Simulation summary

Q: What does r2SCAN give for Ni₂Cu₃Zn₃ (Pmmm)?
A: The hull distance is 23 meV/atom, the cohesion energy is 3.32 eV per atom, the DOS(EF) is 0.40 per eV per atom, the bare Sommerfeld coefficient is 7.52 mJ/(mol K²) and the ρ_calc is 8.91 g/cc.

Task: estimate the r²SCAN+rVV10 result for Nb₃InBi₅ (P6/mmm).
Answer: hull distance 99 meV/atom, cohesion energy 3.92 eV per atom, DOS(EF) 0.60 per eV per atom, bare Sommerfeld coefficient 12.78 mJ/(mol K²), ρ_calc 9.26 g/cc and formation energy per atom including spin-orbit coupling 0.069 eV per atom

Q: What does r2SCAN give for CaRhSi (P21/c)?
A: The hull distance is 50 meV/atom, the cohesion energy is 4.92 eV per atom, the DOS(EF) is 0.31 per eV per atom, the bare Sommerfeld coefficient is 2.16 mJ/(mol K²) and the ρ_calc is 4.95 g/cc.

Task: estimate the r2SCAN result for RhPt₁₄Sb (Cmmm).
Answer: hull distance 26 meV/atom, cohesion energy 5.52 eV per atom, DOS(EF) 1.05 per eV per atom, bare Sommerfeld coefficient 39.7 mJ/(mol K²), ρ_calc 19.55 g/cc and formation energy per atom including spin-orbit coupling -0.028 eV per atom

Q: What does r2SCAN give for TaNb2Ge2 (P4/mbm)?
A: The hull distance is 34 meV/atom, the cohesion energy is 6.17 eV per atom, the DOS(EF) is 0.57 per eV per atom, the bare Sommerfeld coefficient is 6.75 mJ/(mol K²), the ρ_calc is 10.23 g/cc and the formation energy per atom including spin-orbit coupling is -0.462 eV per atom.

Q: What does r2SCAN give for ZrPtIn (P-62m)?
A: The hull distance is 11 meV/atom, the cohesion energy is 5.51 eV per atom, the DOS(EF) is 0.24 per eV per atom, the bare Sommerfeld coefficient is 1.74 mJ/(mol K²), the ρ_calc is 11.35 g/cc and the formation energy per atom including spin-orbit coupling is -0.915 eV per atom.

Q: What does r2SCAN give for Ba₂Rh₄BiSb₃ (P4̄m2)?
A: The hull distance is 40 meV/atom, the cohesion energy is 4.29 eV per atom, the DOS(EF) is 0.68 per eV per atom, the bare Sommerfeld coefficient is 16.0 mJ/(mol K²), the ρ_calc is 8.85 g/cc and the formation energy per atom including spin-orbit coupling is -0.698 eV per atom.

Task: estimate the r2SCAN result for ZrTi (Pmc21).
Answer: hull distance 51 meV/atom, cohesion energy 5.14 eV per atom, DOS(EF) 0.74 per eV per atom, bare Sommerfeld coefficient 3.48 mJ/(mol K²) and ρ_calc 5.67 g/cc

Task: estimate the r2SCAN result for BaNiIrGa (R3m).
Answer: hull distance 66 meV/atom, cohesion energy 4.53 eV per atom, DOS(EF) 0.67 per eV per atom, bare Sommerfeld coefficient 6.28 mJ/(mol K²), ρ_calc 8.54 g/cc and formation energy per atom including spin-orbit coupling -0.364 eV per atom

Task: estimate the r2SCAN result for ScPt₂Ge (P6₃/mmc).
Answer: hull distance 29 meV/atom, cohesion energy 5.83 eV per atom, DOS(EF) 0.33 per eV per atom, bare Sommerfeld coefficient 3.12 mJ/(mol K²), ρ_calc 12.38 g/cc and formation energy per atom including spin-orbit coupling -0.993 eV per atom

Task: estimate the r2SCAN result for TiTa₄Mn₅ (P4/mmm).
Answer: hull distance 11 meV/atom, cohesion energy 5.39 eV per atom, DOS(EF) 0.49 per eV per atom, bare Sommerfeld coefficient 11.6 mJ/(mol K²), ρ_calc 12.49 g/cc and formation energy per atom including spin-orbit coupling -0.134 eV per atom

Task: estimate the r2SCAN result for FeCo₄Al (C2/m).
Answer: hull distance 58 meV/atom, cohesion energy 4.73 eV per atom, DOS(EF) 0.73 per eV per atom, bare Sommerfeld coefficient 10.38 mJ/(mol K²) and ρ_calc 7.72 g/cc

Q: What does r2SCAN give for Ta₂V₄Ga₃N₃ (C2/c)?
A: The hull distance is 52 meV/atom, the cohesion energy is 5.61 eV per atom, the DOS(EF) is 0.43 per eV per atom, the bare Sommerfeld coefficient is 12.2 mJ/(mol K²), the ρ_calc is 9.14 g/cc and the formation energy per atom including spin-orbit coupling is -0.814 eV per atom.

Task: estimate the r2SCAN result for AgMnS₂ (P6₃/mmc).
Answer: hull distance 32 meV/atom, cohesion energy 3.59 eV per atom, DOS(EF) 0.50 per eV per atom, bare Sommerfeld coefficient 4.72 mJ/(mol K²) and ρ_calc 4.69 g/cc

Task: estimate the r2SCAN result for NbVAu (Cm).
Answer: hull distance 72 meV/atom, cohesion energy 4.93 eV per atom, DOS(EF) 0.72 per eV per atom, bare Sommerfeld coefficient 5.10 mJ/(mol K²), ρ_calc 11.58 g/cc and formation energy per atom including spin-orbit coupling -0.123 eV per atom

Task: estimate the r2SCAN result for SrLa₄Co₂ (P1̄).
Answer: hull distance 102 meV/atom, cohesion energy 3.80 eV per atom, DOS(EF) 0.68 per eV per atom, bare Sommerfeld coefficient 11.27 mJ/(mol K²) and ρ_calc 5.25 g/cc

Task: estimate the r2SCAN result for SrIrGa₆ (P4/mmm).
Answer: hull distance 16 meV/atom, cohesion energy 3.72 eV per atom, DOS(EF) 0.33 per eV per atom, bare Sommerfeld coefficient 6.24 mJ/(mol K²), ρ_calc 7.53 g/cc and formation energy per atom including spin-orbit coupling -0.468 eV per atom

Task: estimate the r2SCAN result for MgTi₂In₄ (I4/mmm).
Answer: hull distance 83 meV/atom, cohesion energy 3.10 eV per atom, DOS(EF) 0.35 per eV per atom, bare Sommerfeld coefficient 5.81 mJ/(mol K²) and ρ_calc 6.21 g/cc

Task: estimate the r2SCAN result for Ca₂NiSn₃ (Fmmm).
Answer: hull distance 107 meV/atom, cohesion energy 3.57 eV per atom, DOS(EF) 0.45 per eV per atom, bare Sommerfeld coefficient 6.36 mJ/(mol K²), ρ_calc 5.21 g/cc and formation energy per atom including spin-orbit coupling -0.467 eV per atom

Task: estimate the r2SCAN result for TaNiAs₂ (Pnma).
Answer: hull distance 20 meV/atom, cohesion energy 5.04 eV per atom, DOS(EF) 0.33 per eV per atom, bare Sommerfeld coefficient 3.08 mJ/(mol K²), ρ_calc 10.53 g/cc and formation energy per atom including spin-orbit coupling -0.452 eV per atom

Q: What does r2SCAN give for Ba₈In₂Si (C2/m)?
A: The hull distance is 30 meV/atom, the cohesion energy is 2.69 eV per atom, the DOS(EF) is 0.36 per eV per atom, the bare Sommerfeld coefficient is 9.3 mJ/(mol K²) and the ρ_calc is 4.54 g/cc.

Q: What does r2SCAN give for Y₃UN₄ (I4/mmm)?
A: The hull distance is 16 meV/atom, the cohesion energy is 6.48 eV per atom, the DOS(EF) is 0.29 per eV per atom, the bare Sommerfeld coefficient is 5.44 mJ/(mol K²), the ρ_calc is 7.94 g/cc and the formation energy per atom including spin-orbit coupling is -1.866 eV per atom.

Task: estimate the r2SCAN result for Ag₅TeSe₆ (C2/m).
Answer: hull distance 20 meV/atom, cohesion energy 2.73 eV per atom, DOS(EF) 0.52 per eV per atom, bare Sommerfeld coefficient 14.8 mJ/(mol K²), ρ_calc 7.23 g/cc and formation energy per atom including spin-orbit coupling -0.073 eV per atom

Task: estimate the r2SCAN result for SrMg₂AuGe (I4mm).
Answer: hull distance 8 meV/atom, cohesion energy 3.12 eV per atom, DOS(EF) 0.36 per eV per atom, bare Sommerfeld coefficient 4.25 mJ/(mol K²), ρ_calc 5.78 g/cc and formation energy per atom including spin-orbit coupling -0.631 eV per atom